Calculated properties

DFT (r2SCAN) gives Au12Cu3V in P4/mmm a magnitude of ms(V) with SOC of 2.59 μB.

r²SCAN and r²SCAN+rVV10 predicts that AlZn2AgTe4 in I-42m has an electronic dielectric constant of 7.82, an ionic part of the relative permittivity of 2.28, an optical refractive index of 2.80, a linear birefringence of 0.005, a sub-bandgap reflectance of 0.224 and an electronic polarizability of 38.7 Å³ per formula unit.

DFT (PBEsol) gives Li2Cs2SSe in P4mm a calculated smallest direct gap of 2.422 eV.

r²SCAN+U predicts that Fr2RbCoF6 in Immm has an average partial charge on francium by Bader partitioning of 0.94 e, an average partial charge on rubidium by Bader partitioning of 0.90 e, an average partial charge on cobalt by Bader partitioning of 1.99 e and an average partial charge on fluorine by Bader partitioning of -0.79 e.